{"formula": "rhombohedral Ge3As2Te6", "sg": "R-3m", "xc": "r²SCAN+rVV10", "exfoliation energy [meV/Å²]": 20.7, "exfoliation energy [meV/atom]": 28, "layer ionisation energy [eV]": 4.56}
{"formula": "WNb2Mo3", "sg": "P4/mmm", "xc": "r²SCAN+SOC", "volume [Å³ per atom]": 16}
{"formula": "Pd2Cu2Ag3", "sg": "Cmmm", "xc": "DFT (r2SCAN)", "field gradient Vzz (Pd) [×10²¹ V/m²]": -3.23, "field gradient's asymmetry (Pd)": 0.05, "quadrupole coupling size (Pd) [MHz]": 51.5, "highest NQR line (Pd) [MHz]": 15.4, "field gradient Vzz (Cu) [×10²¹ V/m²]": 1.42, "field gradient's asymmetry (Cu)": 0.09}
{"formula": "trigonal VBi4Te7", "sg": "P-3m1", "xc": "r²SCAN+rVV10", "isochoric specific heat at 298 K [J/(g K)]": 0.165}